First-principles data

SrTiSi3O9 (P-6c2, #188)
functional: r2SCAN shifted to the HSE06 gap
long-wavelength index of refraction: 1.72
optical permittivity ε_opt: 2.96
real part of the complex refractive index at 589 nm: 1.75
double refraction at long wavelengths: 0.023
optical birefringence at 589 nm: 0.028
Abbe no.: 38

AgAl3 (R-3m, #166)
functional: r2SCAN
remark: metallic, and in good metals electrons carry most of the heat
K/G: 2.54
speed of longitudinal sound waves: 5.56 km s⁻¹
S-wave velocity VS: 2.82 km s⁻¹
Debye velocity: 3.16 km s⁻¹
characteristic Debye temperature Θ: 372 K
κ_min: 0.97 W/(m·K)

LuNi2 Laves phase (Fd-3m)
functional: r2SCAN
first-neighbor distance r(Ni–Ni): 2.48 Å
Lu–Ni nearest-neighbor distance: 2.90 Å

RbBiCr4O14 (P21/c, #14), N substituting for O (NO), site multiplicity 4, Wyckoff letter e, coordinates 0.31 0.1 0.8
functional: r2SCAN with HSE06 band edges
remark: further charges may be stable
zero-phonon transition energy for electron capture by the q = 0 defect: 1.77 eV
classical electron capture barrier ΔEb (initial charge 0): 0.01 eV

monoclinic hafnium(IV) oxide (P21/c, #14), native O interstitial next to interstitial H (O_i–H_i)
functional: r2SCAN
association energy for (H_i–O_i)^{+} formed from H_i^{+} + O_i^{0} (positive = bound): 0.24 eV
association energy for (H_i–O_i)^{-} formed from H_i^{+} + O_i^{2-} (positive = bound): 1.05 eV
association energy for (H_i–O_i)^{3-} formed from H_i^{-} + O_i^{2-} (positive = bound): -0.11 eV

Ta2NbB6 (P6/mmm, #191)
functional: r2SCAN
absorptive part of the interband relative permittivity at 3 eV: 7.0
absorptive part of the interband relative permittivity at 5 eV: 9.8

Sr2MgAu2 (P4/mbm, #127)
functional: r2SCAN
reflectivity (450 nm): 64 %
reflectivity (550 nm): 68 %
reflectivity (633 nm): 67 %
reflectivity (650 nm): 67 %

Sc2ZrNiCu2In3 (Amm2, #38)
functional: r2SCAN
N_3d(EF) of Sc in states/(eV·Sc atom): 0.71
N_4d(EF) of Zr in states/(eV·Zr atom): 1.22
N_3d(EF) of Ni in states/(eV·Ni atom): 0.31
N_3d(EF) of Cu in states/(eV·Cu atom): 0.12
N_5s(EF) of In in states/(eV·In atom): 0.016
N_5p(EF) of In in states/(eV·In atom): 0.24

Nb5WMn4 (P4/mmm, #123)
functional: PET-OMat-S (machine-learned potential)
remark: without LO-TO splitting
highest Γ-point phonon frequency: 284 1/cm

BiGaO3 (R3c, #161), hole carriers
functional: r2SCAN with spin–orbit coupling
Seebeck coefficient α for a doping density of 1e+18/cm³ at 600 K: 830 μV K⁻¹
Seebeck coefficient α for a doping density of 1e+19/cm³ at 600 K: 632 μV K⁻¹
Seebeck coefficient α for a doping density of 1e+20/cm³ at 600 K: 434 μV K⁻¹
Seebeck coefficient α for a doping density of 1e+21/cm³ at 600 K: 238 μV K⁻¹

BaAg2SnSe2S2 (C2)
functional: r2SCAN+rVV10 shifted to the HSE06 gap
calculated E_onset − Eg: 1.27 eV
threshold energy for direct absorption of 10 per micrometer: 2.89 eV
optical absorption coefficient for vertical transitions at a wavelength of 589 nm: 0.42 per μm
photovoltaic efficiency limit of a 0.5 μm film from direct optical transitions: 8.5 %

Cs2Tl2Sb (C2/c)
functional: r2SCAN+rVV10
Sb-site Vzz: 14.8 ×10²¹ V/m²
EFG asymmetry (Sb): 0.94
Sb NQCC (absolute value): 194 MHz
frequency of the uppermost Sb NQR line: 51.9 MHz

Er3Pd7P4 (C2/m)
functional: r2SCAN
elastic shear modulus: 56.7 GPa
Young's modulus of elasticity: 151 GPa
transverse contraction ratio: 0.33
calculated density: 9.96 g/cm3
bulk modulus: 148 GPa
universal anisotropy factor AU: 0.17

Rb3CePu2Se6 (C2/m, #12)
functional: r2SCAN+rVV10
magnetization: 0.33 T

Cs2K3NaCl6 (C2/m)
functional: r2SCAN+rVV10
electron effective mass m*: 0.44 m₀

Ba2Ge2Bi (Pmn21, #31)
functional: r2SCAN
calculated minimum direct energy gap: 0.80 eV

WCo3Al2 (P4/mmm), +1.5% biaxial strain in the (001) plane
functional: r2SCAN
unit cell dimension a: 2.781 Å
unit-cell edge length c: 9.255 Å
calculated density: 9.615 g/cm3
average nearest-neighbor distance: 2.470 Å
shortest Co–X distance (X in the first shell): 2.438 Å
d_max from Co to its first coordination shell: 2.887 Å

BiNiO3 (R3)
functional: r2SCAN+U
plasma energy ħω_p: 1.18 eV
root mean square (RMS) electron velocity on the Fermi surface: 2.07 ×10⁵ m/s
ρ·λ: 81.6 ×10⁻¹⁶ Ω m²
smallest principal plasma frequency: 1.00 eV
maximum Drude plasma frequency: 1.27 eV
ρλ product along the best axis: 72.0 ×10⁻¹⁶ Ω m²

YNiAl5 (P4/mmm, #123)
functional: r2SCAN
ρλ along the worst axis: 29.7 ×10⁻¹⁶ Ω m²

Pt6Cu2Zn (P-31m, #162)
functional: r2SCAN
ΔHf: -0.23 eV per atom

Sc2MnRh5B2 (P4/mbm, #127)
functional: r2SCAN
magnetization: 0.37 T
spin polarization P at the Fermi energy: 27 %

chromium(III) tantalate (C2/m, #12)
functional: r2SCAN+U
effective mass of electrons along the crystallographic b axis: 0.57 m₀
effective electron mass in the a direction: 2.2 m₀

GeAt2 (P63mc, #186), lattice parameters set to SnAt2 values
functional: RS-DDH
calculated bandgap: 1.92 eV

CrRh5(10-10) (P-62m, #189), 4.0 Å thick layer
functional: PBEsol
magnetic moment: 0.26 Bohr magnetons per atom

CoNi5 (P4/mmm, #123), +1.5% (001) biaxial strain
functional: HSE06
calculated bandgap: 0.00 eV

La2ZnAl2 (C2/m, #12)
functional: r2SCAN
K/G: 1.74
speed of longitudinal sound waves: 4.25 km s⁻¹
S-wave velocity VS: 2.43 km s⁻¹
Debye velocity: 2.70 km s⁻¹
characteristic Debye temperature Θ: 272 K
κ_min: 0.58 W/(m·K)

Ti5S8 (Cm, #8)
functional: r2SCAN+rVV10
volume per atom: 18.1 Å³/atom

ruthenocene (C10H10Ru), strained +4.5% in shear between [100] and [001]
functional: TASK
remark: doubtful
directionally averaged hole effective mass (harmonic mean): 6.913 m₀

Pm-3m CoGa(110) on P63mc CdSe(11-20)
functional: r2SCAN+rVV10
minimum distance across the interface d_min: 2.44 Å
interface dipole: 0.46 eV

Sc2Au3Sb3 (Imm2, #44), temperature: 300, bands: hse06, carriers: holes, doping: 19
functional: AMSET without the carriers' screening of phonons (r2SCAN's bands fitted to HSE06's, with spin-orbit coupling)
polar optical phonon (POP) fraction of intrinsic hole scattering at 300 K: 76 %
1/τ_POP (holes, pure crystal, 300 K): 1.4 per ps
σ (p = 10¹⁹ cm⁻³, 300 K, AMSET): 1202 S/cm
AMSET thermopower at 300 K for 10¹⁹ cm⁻³ hole doping: 160 μV K⁻¹

α-Y2Si2O7 (P-1)
functional: r2SCAN
Si–O nearest-neighbor distance: 1.59 Å
Y–O nearest-neighbor distance: 2.19 Å

Li3VO4·6H2O (R3, #146), 300 K
functional: r2SCAN
cubic force at classical thermal amplitudes (% of harmonic): 21